We ran r²SCAN on rhombohedral CuGePSe [R3m, No. 160] and found that its electric field gradient (EFG) Vzz at copper nuclei is 1.70 ×10²¹ V/m², its asymmetry parameter of the electric field gradient at Cu is 0.00, its magnitude of the Cu quadrupole coupling constant is 9.04 MHz, its maximum copper nuclear quadrupole resonance (NQR) frequency is 4.52 MHz, its electric field gradient (EFG) Vzz at germanium nuclei is -1.06 ×10²¹ V/m² and its asymmetry parameter of the electric field gradient at Ge is 0.00.